Simulation summary

2H-zinc selenide (+1% (11-20) biaxial strain) was studied in HSE06, where its calculated lowest direct band-gap energy E_dir equals 2.343 eV. Experimentally, unstrained ZnSe (wurtzite, P63mc) has a band gap of 2.8 eV (0 K, direct).